Calculated properties

formula & space group & method & result \\
\hline
RbZnPuSe$_3$ (rubidium zinc plutonium selenide) & Cmcm & r²SCAN+rVV10 & effective electron mass in the c direction 1.9 m_e; electron effective mass along a 5.5 m_e \\
UCm2N4 & Pbam & r²SCAN & electron effective mass along a 2.6 m_e; effective electron mass in the c direction 2.8 m_e; electron effective mass along b 19 m_e \\
C$_{10}$H$_{16}$N$_2$O$_7$ & P1 & r²SCAN+rVV10 & electron effective mass along a 4.4 m_e \\
CuZnAs$_2$O$_7$ & P2$_1$/c & r²SCAN & electron effective mass along b 3.8 m_e; electron effective mass at 4° from [10−1] 33 m_e \\
CaBiPuO6 & P-31c & r²SCAN & electron eff. mass (ab plane) 13 m_e \\
ZrTiO$_4$ (zirconium titanium oxide) & P2/c & r²SCAN & electron effective mass in a direction tilted 29 degrees from the a axis 1.5 m_e; electron effective mass along a direction 29° from the reciprocal axis c* 3.1 m_e; electron effective mass along b 4.8 m_e \\
Cs$_4$EuBr$_6$ (cesium europium bromide) & R-3c & r²SCAN+rVV10 & electron eff. mass (ab plane) 0.41 m_e; effective electron mass in the c direction 0.37 m_e \\
CsRbTlF$_3$ (cesium rubidium thallium fluoride) & P2$_1$/m & r²SCAN & effective electron mass along c* 0.58 m_e; electron effective mass along b 0.94 m_e; electron effective mass along a 1.1 m_e \\
C$_{10}$H$_8$O$_2$ & P-1 & r²SCAN+rVV10 & electron effective mass at 30° from [101] 9.0 m_e; electron effective mass at 22° from [10−1] 11 m_e; electron effective mass at 12° from [1−10] 15 m_e \\
Tl2CdFeCl6 & P4mm & r²SCAN+U+rVV10 & electron eff. mass (ab plane) 0.35 m_e; effective electron mass in the c direction 0.38 m_e \\
KLaF$_4$ (potassium lanthanum fluoride) & Pnma & r²SCAN & electron effective mass along b 20 m_e \\
Y$_3$SBr$_7$ & P3m1 & r²SCAN+rVV10 & electron eff. mass (ab plane) 0.98 m_e; effective electron mass in the c direction 6.7 m_e \\